Cd$_3$In in Pm-3m by r2SCAN meta-GGA -> unit cell volume 90.96 Å³, number of formula units Z 1, volume per atom 22.74 Å³
TiTaRu$_2$Si$_4$ in P2/m by PET-OMat-S (machine-learned potential) -> unit cell volume (Z = 1) 116.9 Å³
CoGaV$_3$Se$_8$ in R3m by r2SCAN meta-GGA -> unit cell volume (hexagonal axes) 800.7 Å³, number of formula units Z 3
antiperovskite Sc3InN in Pm-3m by AM05 -> unit cell volume (Z = 1) 87.13 Å³
Ca$_5$Pd$_4$Au in P4/mmm by DFT (PBEsol) -> unit cell volume 212.4 Å³, number of formula units Z 1
CaLaNi$_2$As$_2$ in P-3m1 by r2SCAN meta-GGA -> unit cell volume (6 atoms) 119.4 Å³
Zn2HgBiI3 in Pm by SevenNet-0 (machine-learned potential) -> unit cell volume 280.5 Å³, number of formula units Z 1
C$_{16}$H$_{19}$NO$_3$S in P2$_1$ by r2SCAN+rVV10 -> unit cell volume 703.2 Å³, number of formula units Z 2, volume per atom 8.790 Å³